DFT results

crystal & symmetry & method & result & lab value \\
\hline
VW$_6$O$_{12}$ & R$\bar{3}$ & r²SCAN & elastic shear modulus 69 GPa; elastic modulus 175 GPa & - \\
YCo$_2$SiC & Cmcm & r²SCAN & elastic shear modulus 102 GPa; elastic modulus 258 GPa; Poisson coefficient 0.26; volumetric mass density 6.38 g cm⁻³; modulus of hydrostatic compression 180 GPa; universal elastic anisotropy (A$_U$) 0.32 & - \\
CTGS (Ca$_3$Ga$_3$TaSi$_2$O$_{14}$) & - & r²SCAN & elastic shear modulus 41.0 GPa; elastic modulus 110 GPa; Poisson coefficient 0.34; volumetric mass density 4.63 g cm⁻³; modulus of hydrostatic compression 111 GPa; universal elastic anisotropy (A$_U$) 0.34 & density = 4.63 g/cm³ (langasite type, single crystal, 298 K) \\
BaAg$_2$Ga$_5$ & Immm & r²SCAN & elastic shear modulus 23.4 GPa; elastic modulus 61.9 GPa; Poisson coefficient 0.33; volumetric mass density 6.91 g cm⁻³; modulus of hydrostatic compression 58.1 GPa; universal elastic anisotropy (A$_U$) 0.84 & - \\
Y$_3$InS$_6$ & Pnnm & r²SCAN & elastic shear modulus 41.0 GPa; elastic modulus 106 GPa; Poisson coefficient 0.29; volumetric mass density 4.45 g cm⁻³; modulus of hydrostatic compression 84.8 GPa; universal elastic anisotropy (A$_U$) 0.13 & - \\
CoCrO$_3$ & R3c & r²SCAN & elastic shear modulus 136 GPa; elastic modulus 346 GPa & - \\
MgV$_4$Ru$_5$ & P4/mmm & r²SCAN & elastic shear modulus 106 GPa; elastic modulus 273 GPa; Poisson coefficient 0.29; volumetric mass density 8.89 g cm⁻³; modulus of hydrostatic compression 211 GPa; universal elastic anisotropy (A$_U$) 0.03 & - \\
TaNi$_2$Al$_3$ & P4/mmm & r²SCAN & elastic shear modulus 90.9 GPa; elastic modulus 232 GPa; Poisson coefficient 0.28; volumetric mass density 7.90 g cm⁻³; modulus of hydrostatic compression 174 GPa; universal elastic anisotropy (A$_U$) 0.89 & - \\
La$_2$ScPd$_4$Ga$_3$ & P$\bar{4}$m2 & r²SCAN & elastic shear modulus 20.0 GPa; elastic modulus 56.2 GPa; Poisson coefficient 0.40; volumetric mass density 7.86 g cm⁻³; modulus of hydrostatic compression 97.7 GPa; universal elastic anisotropy (A$_U$) 0.37 & - \\
La$_2$Pd$_3$AuP$_4$ & P$\bar{4}$m2 & r²SCAN & elastic shear modulus 44.6 GPa; elastic modulus 120 GPa; Poisson coefficient 0.34; volumetric mass density 8.26 g cm⁻³; modulus of hydrostatic compression 125 GPa; universal elastic anisotropy (A$_U$) 0.23 & - \\
LiCu$_2$Se$_2$ & P$\bar{4}$m2 & r²SCAN & elastic shear modulus 11 GPa; elastic modulus 31 GPa & - \\
FeF$_3$ & P2$_1$/m & r2SCAN+U & elastic shear modulus 38 GPa; elastic modulus 78 GPa & - \\
La$_3$GaO$_6$ & Cmc2$_1$ & r²SCAN & elastic shear modulus 47 GPa; elastic modulus 125 GPa & - \\
Ba$_3$SnSeS$_3$ & R3m & r²SCAN & elastic shear modulus 17 GPa; elastic modulus 43 GPa & - \\
Fe$_2$IrB$_2$ & P4/mbm & r²SCAN & elastic shear modulus 127 GPa; elastic modulus 322 GPa & - \\
LaTiPd$_6$ & P4/mmm & r²SCAN & elastic shear modulus 59.5 GPa; elastic modulus 157 GPa; Poisson coefficient 0.32; volumetric mass density 10.3 g cm⁻³; modulus of hydrostatic compression 147 GPa; universal elastic anisotropy (A$_U$) 0.09 & - \\